Simulation summary

## Fe$_{5}$Si$_{3}$O$_{12}$ (Cc)
r²SCAN results
volume of the conventional unit cell (Z = 8): 1603 Å³

## Ba$_{2}$GaSbO$_{6}$ (P4/mmm)
GGA-PBE results
volume of the conventional unit cell (10 atoms): 137.6 Å³

## Cd$_{4}$HgTe$_{5}$ (Imm2)
GGA-PBEsol results
volume of the conventional unit cell: 684.6 Å³
number of formula units Z: 2

## Fe$_{6}$IrSn (C2/m)
GGA-PBEsol results
volume of the conventional unit cell (Z = 2): 201.0 Å³

## CsRbNb$_{2}$N$_{4}$ (F$\bar{4}$3m)
DFT-LDA results
volume of the conventional unit cell: 665.0 Å³
number of formula units Z: 4

## LiMgPdSn-type MnFeCoGe
r²SCAN results
volume of the conventional unit cell: 182.4 Å³
number of atoms in the cell: 16

## NbTiB$_{4}$ (P6/mmm)
DFT-LDA results
volume of the conventional unit cell: 51.35 Å³
number of formula units Z: 1

## ZrRh$_{2}$P$_{2}$ (P$\bar{3}$m1)
r²SCAN results
volume of the conventional unit cell: 78.75 Å³
number of atoms in the cell: 5

## Sn4STe3 (R-3m)
PET-OMAD-S (machine-learned potential) results
volume of the conventional unit cell (hexagonal axes): 694.5 Å³
number of formula units Z: 3
volume per atom: 28.94 Å³

## LaRu$_{3}$Ni$_{2}$ (P6/mmm)
MACE-MPA-0 (machine-learned potential) results
volume of the conventional unit cell (6 atoms): 98.61 Å³

## NbPd (P4/nmm)
r²SCAN+SOC results
volume of the conventional unit cell: 66.18 Å³
number of atoms in the cell: 4

## FeIrNiGa (F$\bar{4}$3m)
SevenNet-0 (machine-learned potential) results
volume of the conventional unit cell (16 atoms): 207.2 Å³